Within r2SCAN+rVV10, the cesium copper americium chloride Cs<sub>2</sub>CuAmCl<sub>6</sub> (Fm-3m, no. 225) is found to have a magnetisation μ<sub>0M</sub> of 0.25 T and a degree of spin polarisation at the Fermi energy of 100 %.
Within DFT-r2SCAN, Li<sub>8</sub>Ba<sub>16</sub>Sc<sub>8</sub>AlSi<sub>15</sub> (P1, no. 1) is found to have an average volume per atom of 29.0 Å³/atom.
Within r2SCAN+rVV10, Fm-3m DyH2(111) on P63mc GaN(0001)A (remark: this method failed a lab check: work of separation) is found to have an ideal work of separation of 2.76 J/m^2.
Ni<sub>Nb</sub> in SnNb<sub>2</sub>O<sub>6</sub> (tin niobate) (C2/c, no. 15) was studied in r2SCAN with HSE06 band edges, where its (2-/3-) triple acceptor level below the conduction band equals 2.15 eV.
intermetallic Ba<sub>4</sub>Au<sub>3</sub>In (Pmm2, no. 25) was studied in DFT-r2SCAN, where its CIE L* equals 74, its color coordinate a* equals 0.00, its b* coordinate in CIELAB colour space equals 16 and its CIELAB chroma C* equals 16.
SnSe3 (P21/m) was studied in r2SCAN+rVV10, where its average volume per atom equals 27.2 Å³/atom.
Within HSE12s, Ca<sub>2</sub>NF (calcium nitride fluoride) (Fd-3m, no. 227) is found to have a calculated E<sub>g</sub>^dir of 2.959 eV.
Within DFT-r2SCAN, Co3Ge (Pm-3m) is found to have a real part of the dielectric function at 633 nm of -4.9 and an imaginary relative permittivity (2nk) at 633 nm of 18.
The Mg 2p photoelectron line of layered hexagonal MgMoN<sub>2</sub> (reference: magnesium, in space group 194) was studied in DFT-r2SCAN, where its core-level binding energy referenced to the VBM equals 50.08 eV, its core-level shift equals 0.58 eV, its core-level shift in the initial-state approximation equals -0.67 eV and its screening contribution to the core-level shift equals 1.25 eV.
Within DFT-r2SCAN, the strontium gallium germanide Sr<sub>3</sub>Ga<sub>4</sub>Ge<sub>2</sub> (C2/m, no. 12) is found to have a density of states at the Fermi energy of 0.28 per eV per atom.
Heusler ScCu2In (Fm-3m) was studied in DFT-r2SCAN, where its plasma frequency equals 5.0 eV, its root-mean-square Fermi velocity equals 0.63 ×10⁶ m/s, its electron–phonon coupling-weighted log-average phonon energy ħω_log equals 14 meV, its coupling-weighted RMS phonon energy equals 17 meV, its λ⟨(ħω)²⟩ equals 85 meV² and its phonon energy at 50% of the integrated e-ph coupling strength λ equals 13 meV.
the zinc scandium zirconium nitride ZnSc<sub>2</sub>ZrN<sub>4</sub> (I-4, no. 82) was studied in PET-MAD-S 1.6 (machine-learned potential), where its E<sub>f</sub> equals -1.47 eV per atom.
Within DFT-r2SCAN, intermetallic Mg<sub>5</sub>NiZn<sub>4</sub> (P4/mmm, no. 123) is found to have an average Bader charge of Mg of 1.55 e, an average Bader charge of Ni of -1.78 e and an average Bader charge of Zn of -1.49 e.
ordered Mg<sub>0.5</sub>Hg<sub>0.5</sub>O (C2/c, no. 15) was studied in DFT-r2SCAN, where its electron effective mass at 5° from the normal to the bc plane equals 0.29 m_e, its electron effective mass m<sub>e</sub>* along the b direction equals 0.83 m_e and its electron effective mass along a direction 5° from [001] equals 0.88 m_e.
Ti<sub>4</sub>CuC<sub>2</sub>S (P-6m2, no. 187) was studied in DFT-r2SCAN, where its number of electrons in occupied 3p states per S atom equals 4.6 and its S 3p-band center vs. E<sub>F</sub> (occupied states) equals -5.18 eV.
the zirconium vanadium nickel arsenide ZrV<sub>2</sub>Ni<sub>4</sub>As<sub>4</sub> (Pm, no. 6) was studied in DFT-r2SCAN, where its main component V<sub>zz</sub> of the EFG tensor at Zr equals -4.98 ×10²¹ V/m², its asymmetry parameter η of the Zr EFG tensor equals 0.85, its Zr NQCC (absolute value) equals 21.2 MHz and its highest ν<sub>NQR</sub>(Zr) equals 5.74 MHz.
Within DFT-r2SCAN, the molybdenum chromium silicide Mo<sub>5</sub>CrSi<sub>2</sub> (P-4m2, no. 115) is found to have a density of states at the Fermi energy of 0.48 per eV per atom.
Within r2SCAN shifted to the HSE06 gap, the lanthanum magnesium manganese nitride LaMg<sub>2</sub>MnN<sub>4</sub> (Pmn2<sub>1</sub>, no. 31) is found to have a calculated absorption threshold measured from the band-gap energy of 0.09 eV, an optical absorption edge at 10 μm⁻¹ (direct transitions only) of 2.51 eV, a 589 nm absorption coefficient due to k-conserving transitions of 0.00 per μm and an ideal solar cell efficiency for a 0.5 μm thick absorber with direct absorption only of 18.7 %.
GaBNAs (P-6m2) was studied in r2SCAN+D3(BJ) (remark: without LO-TO splitting), where its highest-frequency Γ mode without LO–TO splitting equals 940 cm-1.
Within DFT-r2SCAN, Pd5PtSn2 (Pbam) is found to have a density of states at the Fermi energy of 0.20 per eV per atom.
Within DFT-HSE06, LuAl(BO3)2 (R-3) is found to have a calculated energy gap of 7.78 eV.
Within r2SCAN+D3(BJ), an ultrathin sheet of Hf<sub>2</sub>TaS<sub>3</sub>Te<sub>3</sub> (Cm, no. 8) (1 ML) is found to have an energy of cleavage of 0.34 J/m^2.
the bismuth iron iodide BiFe<sub>2</sub>I<sub>8</sub> (Cm, no. 8) was studied in r2SCAN+U+rVV10, where its number of electrons in occupied 6s states per Bi atom equals 2.0, its DOS-weighted average of E − E<sub>VBM</sub> over occupied Bi 6s states equals -10.59 eV, its number of electrons in occupied 6p states per Bi atom equals 2.3, its number of electrons in occupied 3d states per Fe atom equals 6.2, its DOS-weighted average of E − E<sub>VBM</sub> over occupied Fe 3d states equals -4.77 eV and its number of electrons in occupied 5p states per I atom equals 5.3.
Within MACE-MPA-0 (machine-learned potential), the barium scandium tin oxide Ba<sub>2</sub>Sc<sub>2</sub>Sn<sub>2</sub>O (I4/mmm, no. 139) is found to have an incompressibility of 41 GPa.
the silver tin telluride Ag<sub>3</sub>SnTe<sub>3</sub> (R-3, no. 148) was studied in r2SCAN+rVV10, where its Fermi-level DOS including spin-orbit effects equals 0.27 per eV per atom.
CdGaF<sub>5</sub>·7H<sub>2</sub>O (P-1, no. 2) was studied in r2SCAN+rVV10, where its E<sub>f</sub> equals -1.50 eV per atom.
Within r2SCAN+D4, the zirconium vanadium chloride ZrVCl<sub>6</sub> (P-31m, no. 162) is found to have a total magnetic moment per atom of 0.00 μ_B/atom.
Within DFT-r2SCAN, NiFe2S4 (Fd-3m) (remark: metallic, and in good metals electrons carry most of the heat) is found to have a Pugh ratio (K/G) of 1.89, a longitudinal speed of sound of 6.22 km s⁻¹, a v<sub>t</sub> of 3.47 km s⁻¹, an average acoustic velocity of 3.86 km s⁻¹, a T<sub>D</sub> of 467 K and a minimal lattice thermal conductivity (k<sub>min</sub>) of 1.2 W m⁻¹ K⁻¹.
Within DFT-r2SCAN, Cu6TaVS8 (P-4m2) is found to have an elastic constant C<sub>11</sub> of 78.9 GPa, an elastic constant C<sub>12</sub> of 37.1 GPa, an elastic constant C<sub>13</sub> of 17.1 GPa, an elastic constant C<sub>33</sub> of 99.1 GPa, an elastic constant C<sub>44</sub> of 20.8 GPa and an elastic constant C<sub>66</sub> of 40.9 GPa.
Within r2SCAN+rVV10 with HSE06 band edges, AlN(10-10)/hexagonal BN(0001) is found to have a valence band offset ΔE<sub>v</sub> (positive if lower in BN) of -0.05 eV and a conduction band offset ΔE<sub>c</sub> (positive if lower in BN) of 0.08 eV.
Within DFT-r2SCAN, intermetallic V<sub>3</sub>PdCu (I4mm, no. 107) is found to have an elastic constant C<sub>11</sub> of 193 GPa, an elastic constant C<sub>12</sub> of 146 GPa, an elastic constant C<sub>13</sub> of 131 GPa, an elastic constant C<sub>33</sub> of 234 GPa, an elastic constant C<sub>44</sub> of 78.2 GPa and an elastic constant C<sub>66</sub> of 89.5 GPa.
Within DFT-r2SCAN, the strontium iridium oxide Sr<sub>7</sub>Ir<sub>4</sub>O<sub>15</sub> (P2<sub>1</sub>, no. 4) is found to have an electron effective mass for density of states calculations of 2.1 m_e, an effective density of states at the conduction band edge at 300 K of 7.8e+19 cm^-3, an energy distance from the lowest conduction band to the next of 0.19 eV, an effective mass of holes of 8.6 m_e, a density of states effective mass of holes of 10 m_e and a N<sub>v</sub> at 300 K of 8.3e+20 cm^-3.